First-principles data

When BaSi2 in P63mc is calculated with HISS+SOC, the theoretical bandgap energy is 0.00 eV. In experiments on BaSi2 (orthorhombic BaSi2 type, Pnma), the band gap is 1.3 eV (300 K, indirect). We ran r2SCAN+rVV10 on ordered ZrSe$_{1.5}$S$_{0.5}$ in Pmn2$_1$, orthorhombic and found that its theoretical bandgap energy is 0.81 eV. We ran hybrid DFT (HSE06) on Ca2 La1 O6 Ta1 in R$\bar{3}$, rhombohedral and found that its theoretical bandgap energy is 5.34 eV. We ran hybrid DFT (HSE06) on Ba2CrO5 in C2/m and found that its theoretical bandgap energy is 2.35 eV. We ran hybrid DFT (HSE06) on C$_{13}$H$_{19}$NO$_3$ in P$\bar{1}$, triclinic and found that its theoretical bandgap energy is 4.14 eV. We ran hybrid DFT (HSE06) on ordered LaTa$_{0.5}$Nb$_{0.5}$O$_4$ in P$\bar{1}$, triclinic and found that its theoretical bandgap energy is 5.08 eV. We ran hybrid DFT (HSE06) on Cd1 Hg2 Te3 in I4/mmm, tetragonal and found that its theoretical bandgap energy is 0.00 eV. We ran hybrid DFT (HSE06) on Nb1 Rh1 Te5 in Cmcm, orthorhombic and found that its theoretical bandgap energy is 0.00 eV. When Br5 H1 Np1 in C2/c, monoclinic is calculated with r2SCAN+rVV10, the theoretical bandgap energy is 1.27 eV. We ran hybrid DFT (HSE06) on As1 La1 Sc1 in P4/nmm, tetragonal (at the lattice parameters of SrScAs) and found that its theoretical bandgap energy is 0.00 eV. When Ca2 Ge2 Ni1 Pt1 in P$\bar{4}$m2, tetragonal is calculated with HISS, the theoretical bandgap energy is 0.00 eV. When As3 Hf2 Si1 in P$\bar{4}$m2, tetragonal is calculated with BEEF-vdW, the theoretical bandgap energy is 0.00 eV. We ran hybrid DFT (HSE06) on Cs2 Np2 O7 in C2/m, monoclinic and found that its theoretical bandgap energy is 3.16 eV. When Cu1 Ga2 Li1 S2 Se2 in C2, monoclinic ((010) in-plane biaxial strain of -1.2%) is calculated with DFT (r2SCAN), the theoretical bandgap energy is 1.74 eV. We ran hybrid DFT (HSE06) on Al1 Ir1 Mn1 Ta1 in F$\bar{4}$3m, cubic and found that its theoretical bandgap energy is 0.96 eV. We ran HISS on ordered In$_{0.5}$Ga$_{0.5}$S$_{0.25}$Te$_{0.75}$ in P3m1, trigonal ((0001) in-plane biaxial strain of -3%) and found that its theoretical bandgap energy is 1.63 eV. We ran hybrid DFT (HSE06) on As4 Ca1 Pb2 Zn1 in I$\bar{4}$, tetragonal and found that its theoretical bandgap energy is 0.21 eV. When Ir1 O8 Pt2 Ru1 in Immm, orthorhombic is calculated with r2SCAN-L (remark: doubtful: the cells may be in different spin or electronic states, so their differences needn't come from the stated change), the theoretical bandgap energy is 0.00 eV. When CsSiF5 in Imm2 is calculated with DFT (r2SCAN), the theoretical bandgap energy is 7.55 eV. We ran HISS on F6 In1 Na1 Zr1 in P312, trigonal and found that its theoretical bandgap energy is 5.93 eV. When Ce1 N4 Nd2 Pm1 in P2/m, monoclinic is calculated with DFT (r2SCAN) (remark: 4f levels left out), the theoretical bandgap energy is 0.00 eV. When Gd3 Mo1 O7 in P2$_1$2$_1$2$_1$, orthorhombic is calculated with r2SCAN+U, the theoretical bandgap energy is 1.68 eV. We ran DFT (r2SCAN) on Nb2 Pt1 Ru1 in P4/mmm, tetragonal and found that its theoretical bandgap energy is 0.00 eV. When C$_{15}$H$_{16}$N$_2$ in P$\bar{1}$, triclinic is calculated with hybrid DFT (HSE06), the theoretical bandgap energy is 3.72 eV.